First-principles data

According to DFT-r2SCAN, Zr2Ni2Sn [P4/mbm] has a cell volume V of 170.8 Å³ and a number of formula units Z of 2. At the DFT-r2SCAN level, KHCl2 [I4/mcm, #140] shows a volume of the conventional unit cell (Z = 4) of 375.2 Å³. According to HSEsol, Y2SnS [R-3m] has a cell volume (hexagonal axes, 12 atoms) of 287.7 Å³ and a volume per atom of 23.97 Å³. According to PBE+D3(BJ), trigonal Te [P3121] has a volume of the conventional unit cell (3 atoms) of 95.77 Å³. According to r2SCAN+rVV10, Sc(IO3)3 [R-3] has a unit cell volume (hexagonal axes, 78 atoms) of 1139 Å³. According to DFT-PBEsol, TiAlCl6 [R-3, #148] has a unit-cell volume (hexagonal axes) of 499.8 Å³, a number of atoms in the cell of 24 and a volume per atom of 20.83 Å³. At the DFT-r2SCAN level, La2PdH3O2 [C2/m, #12] shows a unit cell volume (Z = 4) of 448.0 Å³. According to r2SCAN+rVV10, TaNi3 [P6_3/mmc, #194] has a volume of the unit cell (Z = 2) of 94.93 Å³ and a volume per atom of 11.87 Å³. According to PBE+D3(BJ), W4Se5Te3 [Cm] has a conventional cell volume of 518.3 Å³, a number of formula units Z of 2 and a volume per atom of 21.60 Å³. According to WC, SrAuPtSi2 [I-4m2] has a unit cell volume of 189.5 Å³ and a number of formula units Z of 2. At the DFT (LDA) level, WN [I4/mmm, #139] shows a volume of the conventional unit cell (8 atoms) of 90.91 Å³. At the MACE-MPA-0 (machine-learned potential) level, TaNbSe5 [Imma, #74] shows a cell volume V (28 atoms) of 792.1 Å³. At the DFT-PBEsol level, Sr2HfPbO6 [P4/mmm] shows a unit cell volume (10 atoms) of 144.3 Å³. According to r2SCAN+rVV10, Ca2GeI6 [R-3, #148] has a unit cell volume (hexagonal axes) of 1044 Å³, a number of atoms in the cell of 27 and a volume per atom of 38.68 Å³. According to r2SCAN+U, LaUPu2O8 [Pmmm, #47] has a unit-cell volume of 163.3 Å³ and a number of atoms in the cell of 12. At the DFT-PBEsol level, vacancy-ordered double perovskite Rb2SnBr6 [Fm-3m] shows a volume of the unit cell of 1205 Å³, a number of atoms in the cell of 36 and a volume per atom of 33.46 Å³.